Simulation summary

According to DFT (r2SCAN), LaRhAl11 (C2/m, No. 12) has an elastic tensor component C46 of -13.6 GPa.